{"compound": "MgTi5O11", "space_group": "Cmc21", "method": "r2SCAN, harmonic", "maximum phonon frequency (r2SCAN) [cm-1]": 958, "r2SCAN frequency of the softest primitive-cell-doubling mode (negative when imaginary) [cm-1]": 15.8, "upper bound over lower bound of the lowest forbidden phonon frequency range (DFT-r2SCAN, 1 if there is none)": 1}
{"compound": "Fe3NiAs4", "space_group": "Pm", "method": "r2SCAN, harmonic", "maximum phonon frequency (r2SCAN) [cm-1]": 303, "lowest cell-doubling phonon frequency (r2SCAN, negative if imaginary) [cm-1]": 78, "upper bound over lower bound of the lowest forbidden phonon frequency range (DFT-r2SCAN, 1 if there is none)": 1, "volumetric heat capacity at 298 K in the harmonic approximation (r2SCAN) [MJ/(m³·K)]": 2.738}